Computed values

antiperovskite La3InO (111) surface (space group Pm-3m), top layer half a layer of O, then La3In by r2SCAN+rVV10 -> tensile surface stress averaged over directions 0.6 N/m
Ca3Au2Ga7 (space group R-3m) by r²SCAN -> interband ε2 (3 eV) 12, interband ε2 (5 eV) 5.5
NiGeSbO6 (space group P-31c) by r2SCAN+U shifted to the HSE06 gap -> onset of direct absorption at 10 per μm 1.05 eV, efficiency of an ideal solar cell 0.5 μm thick by direct absorption 28.9 %
P6_3/mmc C(0001) grown on F-43m CuCl(110) by r2SCAN+rVV10 (remark: this method failed a lab check: work of separation) -> work of separation 0.24 J/m²
SrPt(PO4)2 (space group C2/m) by r²SCAN -> gap slope with pressure 29.3 meV/GPa, calculated gap slope with log volume -2.07 eV, calculated least direct gap slope with log volume -1.89 eV, hydrostatic bulk modulus 70.5 GPa
CdS(10-10)/TiAl interface by r2SCAN with HSE06 band edges (remark: this method failed a lab check: a barrier's change between two contacts on one III–V crystal; this method failed a lab check: a barrier's change between two nitrides or other such compounds on Si or Ge) -> electron barrier 0.0500 eV, hole barrier 2.11 eV
TiNi12Ge3 (space group P4/mmm) by r²SCAN -> shear modulus 95.1 GPa, Young's modulus 248 GPa, Poisson ratio 0.31, density 9.06 g/cm³, hydrostatic bulk modulus 215 GPa, universal anisotropy index 0.60
P6_3mc AlN(11-20) contacted by Pm-3m FeNi3(110) by r2SCAN+rVV10 with HSE06 band edges (remark: this method failed a lab check: a barrier's change between two metals on one substrate) -> electron barrier 3.14 eV, hole barrier 2.51 eV
Ag5Zn2Ga4 (space group C2/m) by r²SCAN -> interband ε2 (3 eV) 9.9, interband ε2 (5 eV) 3.5
SrYAgTe3 (space group Pnma) by r2SCAN+rVV10 (remark: without LO-TO splitting) -> highest zone-center phonon frequency 193 cm⁻¹
SrLa2YSe4 (space group P2/m) by r2SCAN+rVV10 -> elastic constant (C44) 60.4 GPa, elastic constant (C55) 60.0 GPa, elastic constant (C66) 41.4 GPa, elastic constant (C15) -26.2 GPa, elastic constant (C25) 27.4 GPa, elastic constant (C35) -0.6 GPa
BaYLiTe3 (space group P2_1/m), cell parameters taken from BaYLiSe3 by LDA -> calculated band gap 0.3 eV
KP5 (space group Pmc2_1) by r2SCAN+rVV10 -> hole mass (along a) 1.5 m_e, hole mass (along c) 2.3 m_e, hole mass (along b) 6.3 m_e
Li2PtH2 (space group Immm) by r²SCAN -> field gradient Vzz (Li) -0.05 ×10²¹ V/m², field gradient's asymmetry (Li) 0.66, quadrupole coupling size (Li) 0.048 MHz, highest NQR line (Li) 0.026 MHz, field gradient Vzz (H) 1.35 ×10²¹ V/m², field gradient's asymmetry (H) 0.03
TaMoCN (space group R3m) by r²SCAN -> volume 11 Å³ per atom
rhombohedral CoZrF6 by r2SCAN+U -> largest spin moment within a sphere 2.66 μB
Cs2W3O9(TeO3) (space group P6_3) by r²SCAN -> energy above hull 0.0 meV/atom, cohesive energy 5.61 eV/atom, density 6.45 g/cm³, formation energy with spin-orbit coupling -2.178 eV/atom
TiIrPtAu (space group Pmmm), cell parameters taken from TiIrPtNi by LAK -> density of states within about 0.2 eV of the Fermi level 0.299 states/eV per atom, mean Fermi velocity 3.559 10⁵ m/s
BaAl2Se4 (space group I-4) by r2SCAN+rVV10 -> formation energy -1.4 eV per atom
ScZrSnN (space group P-3m1) by HSE06 -> lowest optical phonon at the zone centre (negative if imaginary) 65.19 cm⁻¹
amorphous Sb13As6Ge6Se75 by r2SCAN+rVV10 (remark: a learned potential made the glass) -> harmonic heat capacity (100 K) 0.216 J/(g K), harmonic heat capacity (150 K) 0.252 J/(g K), harmonic heat capacity (200 K) 0.270 J/(g K), harmonic heat capacity (250 K) 0.279 J/(g K), harmonic heat capacity (300 K) 0.284 J/(g K), harmonic heat capacity (400 K) 0.290 J/(g K)
Pnnm In4Se3(100) grown on R-3m GeSb2Te4(0001) by r2SCAN+rVV10 -> work of separation 0.43 J/m², shortest distance across 2.91 Å
Mg2GeSe4 (space group I-42m) by r2SCAN+rVV10 -> net magnetic moment 0.0 μB per atom
Fe4Pt5Ga (space group P4/mmm) by r²SCAN -> log moment slope with log volume 0.37, hydrostatic bulk modulus 214 GPa